Simulation summary

DFT (r2SCAN) run on ThCr2Si2-type SmIr2Si2 finished: one-dimensional r.m.s. amplitude of vibration of samarium atoms at 0 K = 0.032 Å, one-dimensional r.m.s. amplitude of vibration of iridium atoms at 0 K = 0.027 Å, one-dimensional r.m.s. amplitude of vibration of silicon atoms at 0 K = 0.043 Å
r2SCAN+U run on Tl2Mn(H2P2O7)2·2H2O (P-1) finished: one-dimensional r.m.s. amplitude of vibration of thallium atoms at 0 K = 0.049 Å, one-dimensional r.m.s. amplitude of vibration of manganese atoms at 0 K = 0.049 Å, one-dimensional r.m.s. amplitude of vibration of hydrogen atoms at 0 K = 0.132 Å, one-dimensional r.m.s. amplitude of vibration of phosphorus atoms at 0 K = 0.048 Å, one-dimensional r.m.s. amplitude of vibration of oxygen atoms at 0 K = 0.070 Å
DFT (r2SCAN) run on OsSbSe (#14) finished: one-dimensional r.m.s. amplitude of vibration of osmium atoms at 0 K = 0.025 Å, one-dimensional r.m.s. amplitude of vibration of antimony atoms at 0 K = 0.031 Å, one-dimensional r.m.s. amplitude of vibration of selenium atoms at 0 K = 0.034 Å
DFT (r2SCAN) run on cobalt monoboride (#62) finished: one-dimensional r.m.s. amplitude of vibration of cobalt atoms at 0 K = 0.035 Å, one-dimensional r.m.s. amplitude of vibration of boron atoms at 0 K = 0.054 Å
DFT (r2SCAN) run on diaspore (aluminium oxyhydroxide) (#62) finished: one-dimensional r.m.s. amplitude of vibration of aluminum atoms at 0 K = 0.042 Å, one-dimensional r.m.s. amplitude of vibration of oxygen atoms at 0 K = 0.049 Å, one-dimensional r.m.s. amplitude of vibration of hydrogen atoms at 0 K = 0.117 Å
DFT (r2SCAN) run on silver trifluoride (#62) finished: one-dimensional r.m.s. amplitude of vibration of silver atoms at 0 K = 0.035 Å, one-dimensional r.m.s. amplitude of vibration of fluorine atoms at 0 K = 0.072 Å
DFT (r2SCAN) run on Ge(SeO3)2 (#14) finished: one-dimensional r.m.s. amplitude of vibration of germanium atoms at 0 K = 0.036 Å, one-dimensional r.m.s. amplitude of vibration of selenium atoms at 0 K = 0.038 Å, one-dimensional r.m.s. amplitude of vibration of oxygen atoms at 0 K = 0.058 Å
r2SCAN+U run on Sr2CoUO6 (strontium cobalt uranium oxide) (#14) finished: one-dimensional r.m.s. amplitude of vibration of strontium atoms at 0 K = 0.042 Å, one-dimensional r.m.s. amplitude of vibration of cobalt atoms at 0 K = 0.040 Å, one-dimensional r.m.s. amplitude of vibration of uranium atoms at 0 K = 0.025 Å, one-dimensional r.m.s. amplitude of vibration of oxygen atoms at 0 K = 0.061 Å
DFT (r2SCAN) run on Cu2MnAlSe4 (copper manganese aluminum selenide) (#82) finished: one-dimensional r.m.s. amplitude of vibration of copper atoms at 0 K = 0.052 Å, one-dimensional r.m.s. amplitude of vibration of manganese atoms at 0 K = 0.050 Å, one-dimensional r.m.s. amplitude of vibration of aluminum atoms at 0 K = 0.054 Å, one-dimensional r.m.s. amplitude of vibration of selenium atoms at 0 K = 0.044 Å
DFT (r2SCAN) run on SmPS (Pnma) finished: one-dimensional r.m.s. amplitude of vibration of samarium atoms at 0 K = 0.033 Å, one-dimensional r.m.s. amplitude of vibration of phosphorus atoms at 0 K = 0.050 Å, one-dimensional r.m.s. amplitude of vibration of sulfur atoms at 0 K = 0.048 Å
DFT (r2SCAN) run on Y3MgAlS7 (yttrium magnesium aluminum sulfide) (#173) finished: one-dimensional r.m.s. amplitude of vibration of yttrium atoms at 0 K = 0.042 Å, one-dimensional r.m.s. amplitude of vibration of magnesium atoms at 0 K = 0.055 Å, one-dimensional r.m.s. amplitude of vibration of aluminum atoms at 0 K = 0.051 Å, one-dimensional r.m.s. amplitude of vibration of sulfur atoms at 0 K = 0.051 Å
r2SCAN+rVV10 run on Bi2Sn4Se7 (bismuth tin selenide) (#12) finished: one-dimensional r.m.s. amplitude of vibration of bismuth atoms at 0 K = 0.039 Å, one-dimensional r.m.s. amplitude of vibration of tin atoms at 0 K = 0.046 Å, one-dimensional r.m.s. amplitude of vibration of selenium atoms at 0 K = 0.050 Å